DFT results

- rhombohedral PtTe (R3̄m, #166), sheet, 4 layers thick: r²SCAN+D3(BJ) cleavage energy Ecl 0.77 J/m²
- rhombohedral gallium monosulfide (R3̄m, #166), sheet, 2 layers thick: PET-OMAD-S+D3(BJ) (machine-learned potential) cleavage energy Ecl 0.46 J/m²
- trigonal ZrSSe (P3̄m1, #164), sheet, 4 layers thick: DFT (LDA) cleavage energy Ecl 0.24 J/m²
- monoclinic Ta₂PdS₆ (C2/m, #12), sheet, 1L nanosheet: PBE+D3(BJ) cleavage energy Ecl 0.52 J/m²
- 4H-stannic sulfide, sheet, 2 layers thick: PBE+D3(BJ) cleavage energy Ecl 0.33 J/m²
- 6R-plumbous iodide, sheet, 1L nanosheet: PET-OMAD-S+D3(BJ) (machine-learned potential) cleavage energy Ecl 0.33 J/m²
- rhombohedral GeBiSbTe₄ (R3m, #160), sheet, 1L nanosheet: r²SCAN+rVV10 cleavage energy Ecl 0.31 J/m²
- monoclinic VSnSe₄ (P2/m, #10), sheet, 1L nanosheet: PBE+D3(BJ) cleavage energy Ecl 0.48 J/m²
- rhombohedral yttrium monochloride (R3̄m, #166), sheet, 2 layers thick: DFT (LDA) cleavage energy Ecl 0.19 J/m²
- monoclinic NiPtO₄ (P2/m, #10), sheet, 2 layers thick: rev-vdW-DF2 cleavage energy Ecl 0.34 J/m²
- graphite (carbon) (P6₃/mmc, #194), sheet, 2 layers thick: rev-vdW-DF2 cleavage energy Ecl 0.39 J/m²
- orthorhombic Nb₄SiTe₄ (Pbam, #55), sheet, 1L nanosheet: PBE+D3(BJ) cleavage energy Ecl 0.50 J/m²
- Janus SnSSe (P3m1, #156), sheet, 3 layers thick: PBE+D3(BJ) cleavage energy Ecl 0.36 J/m²
- beta-hafnium nitride iodide, sheet, 1L nanosheet: PBE+D3(BJ) cleavage energy Ecl 0.36 J/m²
- rhombohedral ScSbSe₂Te (R3m, #160), sheet, 2 layers thick: MACE-MPA-0+D3(BJ) (machine-learned potential) cleavage energy Ecl 0.57 J/m²
- monoclinic TaMoAs₂I₂ (Cm, #8), sheet, 1L nanosheet: PBE+D3(BJ) cleavage energy Ecl 0.89 J/m²
- hexagonal InGaS₂ (P6₃mc, #186), sheet, 1L nanosheet: DFT (LDA) cleavage energy Ecl 0.18 J/m²
- 3R-molybdenum(IV) selenide (R3m, #160), sheet, 2 layers thick: PBE+D3(BJ) cleavage energy Ecl 0.56 J/m²
- CdI2-type magnesium dibromide, sheet, 2 layers thick: PBEsol+D3(BJ) cleavage energy Ecl 0.40 J/m²
- skippenite (Bi₂Se₂Te) (R3̄m, #166), sheet, 1L nanosheet: rev-vdW-DF2 cleavage energy Ecl 0.40 J/m²
- trigonal WSSe (P3̄m1, #164), sheet, 1L nanosheet: PET-OMat-S (machine-learned potential) (remark: doubtful: it includes the strain energy of another functional's geometry) cleavage energy Ecl -0.16 J/m²
- WMoO4 (Cm), sheet, 2 layers: r²SCAN+D3(BJ) cleavage energy Ecl 0.45 J/m²
- monoclinic Bi₄SSeTe₄ (C2/m, #12), sheet, 1L nanosheet: MACE-MPA-0+D3(BJ) (machine-learned potential) cleavage energy Ecl 0.43 J/m²
- 3R-niobium(IV) selenide, sheet, 1L nanosheet: PBE+D3(BJ) cleavage energy Ecl 0.59 J/m²
- PtS2 (P-3m1), sheet, 2 layers: DFT (PBE) (remark: doubtful: it includes the strain energy of another functional's geometry) cleavage energy Ecl -0.22 J/m²
- monoclinic diarsenic triselenide (C2/m, #12), sheet, 4 layers thick: PBE+D3(BJ) cleavage energy Ecl 0.55 J/m²
- rhombohedral In₂SeS (R3m, #160), sheet, 1L nanosheet: PBE+D3(BJ) cleavage energy Ecl 0.30 J/m²
- rhombohedral MgSbSe₃ (R3̄, #148), sheet, 3 layers thick: PET-MAD-S 1.6+D3(BJ) (machine-learned potential) cleavage energy Ecl 0.35 J/m²
- 1T-hafnium(IV) selenide, sheet, 3 layers thick: PET-OMat-S+D3(BJ) (machine-learned potential) cleavage energy Ecl 0.44 J/m²
- SnO (Pmn21), sheet, 1 layer: r²SCAN+rVV10 cleavage energy Ecl 0.36 J/m²
- orthorhombic diantimony triselenide (Pnma, #62), sheet, 1L nanosheet: PBE+D3(BJ) cleavage energy Ecl 0.55 J/m²
- rhombohedral SbScSeTe₂ (R3m, #160), sheet, 2 layers thick: DFT (LDA) cleavage energy Ecl 0.55 J/m²